Simulation summary

We ran r²SCAN+U on Ag2MnB2O6 (R-3, #148) and found that its S_vib(50 K) is 21 J/(mol K), its S_vib(100 K) is 63 J/(mol K), its S_vib(200 K) is 142 J/(mol K), its S_vib(298 K) is 208 J/(mol K), its S_vib(600 K) is 356 J/(mol K) and its S_vib(1000 K) is 484 J/(mol K).

When barium gallium nitride (Ba3GaN3) (P63/m, #176) is calculated with r2SCAN meta-GGA, the S_vib(50 K) is 32.9 J/(mol K), the S_vib(100 K) is 86.1 J/(mol K), the S_vib(200 K) is 168.0 J/(mol K), the S_vib(298 K) is 226.1 J/(mol K), the S_vib(600 K) is 340.2 J/(mol K) and the S_vib(1000 K) is 427.0 J/(mol K).